Compound & Symmetry & Case & Functional & Remark & Result \\
\hline
SrZrIr2Al & I-4m2 & - & r²SCAN & - & calculated E$_g$^SOC 0.00 eV \\
GdIn$_3$ & Pm$\bar{3}$m & (110) slab, top layer a half-occupied layer of In, then GdIn & r²SCAN & - & Δz of surface In (positive away from the slab center) -0.13 Å \\
ordered TaAs$_{0.4}$P$_{0.6}$ & P$\bar{6}$m2 & Si$_{\mathrm{As}}$, sublattice concentration 1/6 & PBEsol & doubtful & electronic DOS in a window of about ±0.4 eV centered on the Fermi energy 0.326 states/eV per atom \\
monoclinic ClPPt2Sb2 & P21, No. 4 & - & PBEsol & - & enthalpy of formation -0.41 eV atom⁻¹ \\
Rh$_8$Sb$_4$Y$_3$ & Fm$\bar{3}$m & - & r²SCAN & metallic, and in good metals electrons carry most of the heat & B/G ratio 3.79; speed of sound (longitudinal) 4.70 km/s; transverse speed of sound 2.08 km/s; average speed of sound 2.35 km/s; Debye temperature T$_D$ 267 K; amorphous limit of the lattice thermal conductivity 0.72 W/m-K \\
CaO$_8$PaV$_2$ & I$\bar{4}$m2 & - & r²SCAN & - & protactinium 6d occupation number per atom 1.5; centroid of the occupied Pa 6d PDOS (E$_F$ = 0) -6.21 eV; protactinium 5f occupation number per atom 1.5; centroid of the occupied Pa 5f PDOS (E$_F$ = 0) -4.27 eV; vanadium 3d occupation number per atom 3.0; centroid of the occupied V 3d PDOS (E$_F$ = 0) -5.87 eV \\
CsHTe & Amm2 & - & r2SCAN+rVV10 & - & cesium 5p occupation number per atom 6.0; occupied Cs 5p band centre relative to the VBM -8.70 eV; hydrogen 1s occupation number per atom 1.0; occupied H 1s band centre relative to the VBM -7.38 eV; tellurium 5s occupation number per atom 1.8; occupied Te 5s band centre relative to the VBM -10.13 eV \\
HfGe2 on In2AsP(001) & - & - & r2SCAN with HSE06 band edges & this method failed a lab check: a barrier's change between two contacts on one III–V crystal; this method failed a lab check: a barrier's change between two nitrides or other such compounds on Si or Ge & n-type SBH 0.02 eV; p-type SBH 0.74 eV \\
NiPdY$_2$ & P2$_1$/m & - & r²SCAN & - & 400–700 nm absorption cross section per volume of a sphere in water in the small-particle limit 19 μm²/μm³; 700–1350 nm absorption cross section per volume of a sphere in water in the small-particle limit 5.9 μm²/μm³ \\
NaO$_4$V$_2$ & Pmc2$_1$ & - & r2SCAN+U & - & opposite-spin valence band edge below the VBM 2.02 eV; absolute difference between majority- and minority-spin CBM energies 1.07 eV \\
Nb$_3$Ni$_5$Sb$_5$ & C2 & - & r2SCAN shifted to the HSE06 gap & - & calculated energy difference ΔE (absorption onset minus band gap) 0.47 eV; direct-transition absorption onset at α = 10 × 10⁴ cm⁻¹ 1.47 eV; absorption coefficient at 589 nm from direct transitions 49 per μm; ideal PCE at 0.5 μm absorber thickness (direct transitions only) 16.3 % \\
Ba$_2$MgS$_3$ & P$\bar{3}$m1 & - & mBEEF & - & enthalpy of formation -2.00 eV atom⁻¹ \\